First-principles data

formula  space group  theory  remark  energy of mixing from HfNAt and HfNBr in the Pmmn structure [meV/atom]
Hf4N4AtBr3  Fmm2  optB88-vdW  doubtful: it includes the strain energy of another functional's geometry  -1.355